First-principles data

1. NiZr3S6 (No. 163): r2SCAN meta-GGA energy above the hull (EAH) 61 meV per atom, cohesive energy per atom 5.52 eV per atom, DOS(EF) 0.34 per eV per atom, Sommerfeld parameter γ from the bare DOS at EF 8.1 mJ/(mol K²), calculated density 4.42 g cm⁻³